At the r²SCAN+U shifted to the HSE06 gap level, PaV₃O₆ [No. 146] shows an ordinary index n_o at 589 nm (E ⊥ c) of 2.84 and a RI at 589 nm (along c) of 2.18. At the PBEsol+DMFT level, ReRu₂Sb [No. 139] shows a maximum PM-phase persistent d-shell moment of 0.216 μB, a max. instantaneous d moment of 1.497 μB and a QP mass enhancement of 1.215. According to HSE, LaInAlGe₂ [No. 156] (using the SrInAlGe₂ cell parameters) has an electronic density of states near the Fermi level (within about 0.2 eV) of 0.412 states/eV per atom. At the r²SCAN level, Mg₃Ga₆Al [No. 71] shows a stiffness coefficient c44 of 4.5 GPa, a stiffness coefficient c55 of 12.4 GPa and a stiffness coefficient c66 of 23.8 GPa. According to r²SCAN+rVV10, PuHBr₂ [No. 194] has a maximum local spin magnetic moment μ_spin within a sphere of 4.31 μB. At the r²SCAN+rVV10 level, KAuPSeS₂ [No. 12] shows a main component V_zz of the EFG tensor at Se of 50.6 ×10²¹ V/m², an electric field gradient asymmetry η at the selenium nucleus of 0.10, a main component V_zz of the EFG tensor at S of 16.9 ×10²¹ V/m², an electric field gradient asymmetry η at the sulfur nucleus of 0.95, a magnitude of the S quadrupole coupling constant of 28.4 MHz and a max. NQR freq. (S) of 16.2 MHz. According to HSE, Sr₄CoO₆ [No. 167] has an ε_inf of 4.41, an index of refraction of 2.10, a birefringence Δn of 0.045, an optical reflectivity at photon energies below E_g of 0.126 and a clamped-ion polarisability of 19.9 Å³ per formula unit. According to r²SCAN, the (111) surface plane of MgAg₂Zn [No. 225] (top layer a half layer of Mg, then Ag) has a workfunction of 3.65 eV. At the r²SCAN+U level, Mn₂GaO₄ [No. 91] shows an energy separation to the next valence band of the same spin of 0.00 eV. At the r²SCAN+rVV10 level, the (101) surface plane of Ca₄BiNTe [No. 63] (top layer Ca₄BiNTe, then Ca₄BiNTe) shows an occupied surface-state energy relative to the VBM of 0.17 eV and a tensile surface stress τ averaged over in-plane directions of 0.6 N/m. At the PET-OMat-S (machine-learned potential) level, BaAu₂InSn [No. 119] shows a C44 of 20.86 GPa, a ν_VRH of 0.356, a longitudinal wave velocity of the polycrystalline aggregate of 2.807 km/s, a S-wave velocity of the polycrystalline material of 1.328 km/s and a Debye temperature from elastic wave velocities of 147.8 K. At the GGA-PBEsol level, LaY2Fe9 [R-3m] shows a mean atomic volume of 14.6 Å³ per atom. According to r²SCAN, NiAlGe [No. 129] has a small-sphere absorption in water over the 400–700 nm range of 12 μm²/μm³ and a small-sphere absorption in water over the 700–1350 nm range of 7.8 μm²/μm³. According to r²SCAN+rVV10 shifted to the HSE06 gap, CsKCd₂As₂ [No. 99] has a calculated energy difference ΔE (absorption onset minus band gap) of 0.14 eV, an absorption threshold for vertical transitions at α = 10 μm⁻¹ of 2.18 eV, an optical absorption coefficient for vertical transitions at a wavelength of 589 nm of 8.5 per μm and an ideal solar cell efficiency for a 0.5 μm thick absorber with direct absorption only of 24.5 %. According to r²SCAN with HSE06 band edges, Zn on S's site in 10H-ZnS [P63mc] (site 2a at 0 0 0.28, in the growth that favours it most) has a midgap formation energy of 2.72 eV. According to r²SCAN, Li₄Sr₃Ge₂N₆ [No. 12] (300 K) has a median mean free path of heat carriers of 13 nm, a median group velocity of heat-carrying phonons of 2.7 km/s and a median lifetime of the phonons responsible for heat conduction of 4.5 ps. According to r²SCAN, Ni₂Pt₃Ge [No. 65] has a shortest Ni–Pt distance of 2.54 Å, a shortest Pt–Ge distance of 2.57 Å and a shortest Ni–Ge distance of 2.58 Å. At the GGA-PBEsol level, Ag₃Mn₃VS₈ [No. 166] (under biaxial strain of +1.5% in the (0001) plane) shows an out-of-plane strain normal to (0001) of -1.629 %. At the r²SCAN level, AgH3C5O3S [P-1] shows a ΔH_f of -0.36 eV atom⁻¹. According to HSE, tolovkite (IrSbS) [P213] has a calculated E_gap of 2.21 eV. At the r²SCAN level, YMg₃Pt₁₂ [No. 123] shows a plasma energy ħω_p of 4.71 eV, a root mean square (RMS) electron velocity on the Fermi surface of 3.86 ×10⁵ m/s, a ρ_0 × λ of 9.56 ×10⁻¹⁶ Ω m², a smallest intraband plasma frequency of 3.85 eV, a maximum plasma frequency of 5.09 eV and a ρ_0λ along the best axis of 8.34 ×10⁻¹⁶ Ω m². At the r²SCAN level, TaPd [P4/nmm] shows an ε″ (interband, 0.5 eV) of 15, an ε″ (interband, 0.75 eV) of 16, an ε″ (interband, 1 eV) of 24, an ε″ (interband, 1.25 eV) of 27, an ε″ (interband, 1.5 eV) of 32 and an ε″ (interband, 2 eV) of 22. At the r²SCAN+rVV10 level, Ni₃IrTe₈ [No. 12] shows a ΔH_f of -0.26 eV atom⁻¹. According to SOGGA, ReFe₆Ge₆ [No. 191] has a net magnetic moment μ of 0.91 μB per atom.